DFT results

compound, space group, case, method, calculated band gap after filling with lithium [eV]
CuSO4 (copper sulfate), Cmcm, element: Li, r2SCAN, 0.00
AlVO4 (aluminum vanadate), P-1, element: Li, r2SCAN, 0.52